DFT results

GGA-PBEsol gives ordered NbAs₀.₂₅P₀.₇₅ (C2) (ε_[010] = +2%, uniaxial) a distance from niobium to the furthest atom in its first coordination sphere of 2.582 Å and a mean transverse normal strain of -0.517 %.